Computed values

| Formula | Symmetry | System | Theory | Remark | Result |
|---|---|---|---|---|---|
| YPd<sub>2</sub>Zn intermetallic | #194 | - | LAK | - | calculated band gap 0.00 eV |
| Hg<sub>2</sub>Zn<sub>3</sub>S<sub>5</sub> (mercury zinc sulfide) | #160 | - | DFT-r2SCAN | - | hole mass (harmonic mean over directions) 0.384 m_e |
| La<sub>2</sub>Cu<sub>2</sub>Al intermetallic | #15 | - | DFT-r2SCAN | - | states at the Fermi level 0.67 per eV per atom |
| cubic diindium trioxide | - | Zn<sub>In</sub>–H<sub>i</sub> pair | DFT-r2SCAN | - | transition level above valence band (+1/0) 0.08 eV |
| HfS2 | Fd-3m | interstitial Hf | r2SCAN with HSE06 band edges | Its formation energy is below zero at every Fermi level, so either the crystal takes up this defect in bulk, or a competing phase that would limit it isn't listed | transition level above valence band (+1/0) 1.43 eV; transition level below conduction band (+1/0) 0.00 eV |
| L10 platinum manganese | - | single copper impurity atom | DFT-r2SCAN | it replaces Mn | heat of solution at saturation -0.27 eV; change of volume -2.7 Å³ per solute atom; solute moment 0.1 μB |
| CoAgCu<sub>2</sub> intermetallic | #25 | - | DFT-r2SCAN | - | volume 12.9 Å³/atom |
| WFe<sub>3</sub>Co<sub>8</sub>Ga<sub>4</sub> intermetallic | #123 | - | DFT-r2SCAN | - | density 9.63 g/cm³; energy above competing phases 66 meV/atom; cohesive energy 4.59 eV/atom; states at Fermi level 0.35 per eV per atom |
| orthorhombic CuTe(001) grown on orthorhombic perovskite BaTiO<sub>3</sub>(100) | - | - | r2SCAN+rVV10 | this method failed a lab check: work of separation | work of separation 0.42 J/m² |
| Ti<sub>3</sub>Zn<sub>3</sub>N (titanium zinc nitride) | #227 | - | DFT-r2SCAN | - | magnetic moment 0.00 μB/atom |
| AlGa<sub>3</sub>S<sub>6</sub> (aluminum gallium sulfide) | #8 | - | DFT-PBEsol | - | volume 24.1 Å³/atom |
| BaPtS (barium platinum sulfide) | #194 | - | DFT-r2SCAN | - | formation energy -1.32 eV/atom |
| CsLiHgS<sub>2</sub> (cesium lithium mercury sulfide) | #119 | - | DFT-HSE06 | - | calculated smallest direct gap 2.258 eV |
| SrPd<sub>2</sub>Zn<sub>5</sub> intermetallic | #71 | - | DFT-r2SCAN | - | volume 18.4 Å³/atom |
| SrAgCoF<sub>6</sub> (strontium silver cobalt fluoride) | #102 | - | r2SCAN+U | - | gap slope with pressure -59.3 meV/GPa; calculated gap slope with log volume 3.95 eV; calculated least direct gap slope with log volume 3.85 eV; log moment slope with log volume 0.07; hydrostatic bulk modulus 66.7 GPa |
| SrMg<sub>12</sub> intermetallic | #139 | - | DFT-r2SCAN | - | interband ε2 (3 eV) 3.4; interband ε2 (5 eV) 0.80 |
| MgAgZn<sub>2</sub> intermetallic | #139 | - | PET-MAD-S 1.6 (machine-learned potential) | - | lowest optical phonon at the zone centre (negative if imaginary) 113.7 cm⁻¹ |
| Cs2HfTe3 | Cmcm | - | r2SCAN+rVV10 | - | energy above hull 0.0 meV/atom; cohesive energy 3.85 eV/atom; density 5.23 g/cm³; formation energy with spin-orbit coupling -1.224 eV/atom |
| CuHgGeF<sub>6</sub> | #5 | - | DFT-r2SCAN | - | energy above hull 45 meV/atom; cohesive energy 3.55 eV/atom; density 4.32 g/cm³; formation energy with spin-orbit coupling -2.048 eV/atom; states at Fermi level with spin-orbit coupling 0.51 per eV per atom |
| Y<sub>2</sub>RuRh intermetallic | #123 | - | DFT-r2SCAN | - | field gradient Vzz (Rh) 2.97 ×10²¹ V/m²; field gradient's asymmetry (Rh) 0.00 |
| Na<sub>2</sub>Sb<sub>4</sub>O<sub>7</sub> | #15 | - | DFT-r2SCAN | - | gap slope with pressure -125 meV/GPa; calculated gap slope with log volume 2.49 eV; hydrostatic bulk modulus 19.9 GPa |
| Sn<sub>2</sub>BeCd<sub>3</sub>Se<sub>6</sub> (tin beryllium cadmium selenide) | #156 | - | B3LYP | - | calculated smallest direct gap 1.519 eV |
| Pd<sub>3</sub>Pt<sub>2</sub>Au intermetallic | #123 | - | DFT-r2SCAN | - | colour CIELAB (L*) 87; colour CIELAB (a*) 1; colour CIELAB (b*) 4; colour CIELAB (C*) 4 |
| Ag<sub>6</sub>(AsF<sub>6</sub>)F<sub>6</sub> | #148 | - | DFT-r2SCAN | - | volume 15.5 Å³/atom |